DFT results

DFT-PBE predicts that rock salt titanium nitride (No. 225) has a unit cell volume of 76.85 Å³, a number of atoms in the cell of 8 and a volume per atom of 9.606 Å³.
PET-OMat-S (machine-learned potential) predicts that MgZn5STe3Se2 (No. 6) has a unit-cell volume of 318.1 Å³ and a number of formula units Z of 1.
PET-OMat-S (machine-learned potential) gives Ti2V2SiGe3 (No. 42) a cell volume of 483.2 Å³, a number of atoms in the cell of 32 and a volume per atom of 15.10 Å³.
DFT-r2SCAN gives GaAlP2 (P3m1) a unit cell volume of 81.70 Å³ and a number of atoms in the cell of 4.
DFT-r2SCAN gives Ni7GaAs2 (No. 139) a volume of the conventional unit cell of 246.4 Å³, a number of atoms in the cell of 20 and a volume per atom of 12.32 Å³.
DFT-PBEsol gives K2PdSe2 (Immm) a conventional cell volume of 262.5 Å³ and a number of formula units Z of 2.
DFT-r2SCAN predicts that copper(II) hexafluorozirconate (No. 163) has a unit-cell volume (16 atoms) of 213.0 Å³.
HSE06+D3 gives HfP2O6Cl2 (No. 164) a cell volume V (Z = 1) of 180.7 Å³ and a volume per atom of 16.43 Å³.
DFT-r2SCAN predicts that CdVO3 (Pnma) has a cell volume V (Z = 4) of 268.4 Å³.
DFT-r2SCAN predicts that Cu2AuO3 (No. 10) has a conventional cell volume of 145.1 Å³ and a number of formula units Z of 2.
DFT-PBEsol gives PbGeSi4 (No. 44) a cell volume (12 atoms) of 278.2 Å³.
DFT-r2SCAN predicts that Sc3Hf2AlRh6 (Immm) has a unit cell volume of 390.4 Å³ and a number of formula units Z of 2.
DFT-PBE gives zinc-blende CdS (F-43m) a unit cell volume (Z = 4) of 209.2 Å³ and a volume per atom of 26.14 Å³.
DFT-r2SCAN predicts that α-calcium pentafluoroaluminate (No. 15) has a unit cell volume (Z = 4) of 365.7 Å³.
HSE12s gives La2Rh3Hg (No. 166) a volume of the unit cell (hexagonal axes, Z = 3) of 362.1 Å³.
r²SCAN+rVV10 gives Fe4O5 (No. 63) (remark: not the ground state) a conventional cell volume of 352.3 Å³ and a number of formula units Z of 4.